DFT results

We ran r2SCAN+rVV10 on Ag2TeS [Cmc21, No. 36] and found that its energy above hull is 70 meV/atom, its cohesive energy is 2.99 eV/atom, its states at Fermi level is 0.11 per eV per atom, its unenhanced Sommerfeld coefficient is 1.00 mJ/(mol K²), its density is 6.43 g/cm³ and its formation energy with spin-orbit coupling is -0.009 eV/atom.

We ran r2SCAN+DMFT at 600 K with a fixed double counting on GdMgNi4 [F-43m] and found that its magnetic ions' share of the states at the poorer edge of the gap by DMFT, taken as 0 if there is no gap or a wide band sets it is 0.00 % and its electronic heat capacity coefficient by DMFT is 12.48 mJ/(mol K²).

When Si19C81 glass (ρ = 2.140 g/cm³) is calculated with r2SCAN+rVV10 (remark: a learned potential made the glass), the vibrational entropy at 300 K is 1.016 k_B per atom and the zero-point energy is 137 meV/atom.

When a Co4Ni5(100) slab [I4/mmm, No. 139] (slab thickness = 7.4 Å) is calculated with PBEsol+DMFT, the electronic heat capacity coefficient γ is 237.15 mJ/(mol K²).

When ZrTi3Sb4 [R3, No. 146] is calculated with r2SCAN, the energy above hull is 50 meV/atom, the cohesive energy is 4.32 eV/atom, the states at Fermi level is 0.51 per eV per atom, the unenhanced Sommerfeld coefficient is 9.68 mJ/(mol K²), the density is 7.31 g/cm³ and the formation energy with spin-orbit coupling is -0.579 eV/atom.

We ran r2SCAN on Sc2Rh3Pt3 [Pmmm, No. 47] and found that its energy above hull is 0.0 meV/atom, its cohesive energy is 6.08 eV/atom, its states at Fermi level is 0.72 per eV per atom, its unenhanced Sommerfeld coefficient is 13.60 mJ/(mol K²), its density is 13.4 g/cm³ and its formation energy with spin-orbit coupling is -0.895 eV/atom.

When VSe2 [P63mc] (on the lattice of TaSe2) is calculated with PBEsol+DMFT, the electronic heat capacity coefficient γ is 18.600 mJ/(mol K²).

We ran r2SCAN on TaRu4Ga3 [I4/mmm] and found that its energy above hull is 0.0 meV/atom, its cohesive energy is 5.72 eV/atom, its states at Fermi level is 0.46 per eV per atom, its unenhanced Sommerfeld coefficient is 8.72 mJ/(mol K²), its density is 11.79 g/cm³ and its formation energy with spin-orbit coupling is -0.515 eV/atom.